Computed values

r2SCAN meta-GGA run on AgPtO2 (P2/m, monoclinic), 300 K finished: median phonon group velocity (heat-carrying modes, minimum-κ direction) = 1.2 km s⁻¹, median τ_ph (heat carriers, lowest-κ direction) = 5.4 ps
r²SCAN+rVV10 run on CsP7 (Pbcm, orthorhombic), 600 K finished: median phonon group velocity (heat-carrying modes, minimum-κ direction) = 1.3 km s⁻¹, median τ_ph (heat carriers, lowest-κ direction) = 3.2 ps
r2SCAN meta-GGA run on SrO3 (Aea2, orthorhombic), 300 K finished: v_median of heat-carrying phonons = 2.5 km s⁻¹
r2SCAN meta-GGA run on CeZnSbO (P4/nmm, tetragonal), 300 K finished: median speed of the phonons responsible for heat conduction along the easiest heat-flow direction = 1.7 km s⁻¹, median phonon scattering time for heat-carrying modes in the direction of best heat conduction = 5.5 ps
r2SCAN meta-GGA run on TbOCl (P4/nmm, tetragonal), 300 K finished: median speed of the phonons responsible for heat conduction along the easiest heat-flow direction = 2.2 km s⁻¹, median phonon scattering time for heat-carrying modes in the direction of best heat conduction = 4.6 ps
r²SCAN+rVV10 run on GeP2 (Pbam), at 600 K finished: median speed of the phonons responsible for heat conduction along the easiest heat-flow direction = 2.5 km s⁻¹, median phonon scattering time for heat-carrying modes in the direction of best heat conduction = 13 ps
r²SCAN+U run on InGaVF6 (P312, trigonal), 300 K finished: median phonon group velocity (heat-carrying modes, minimum-κ direction) = 1.1 km s⁻¹, median τ_ph (heat carriers, lowest-κ direction) = 3.2 ps
r2SCAN meta-GGA run on BaTiO3 (C2/c, monoclinic), 300 K finished: median phonon group velocity (heat-carrying modes, minimum-κ direction) = 1.5 km s⁻¹, median τ_ph (heat carriers, lowest-κ direction) = 2.7 ps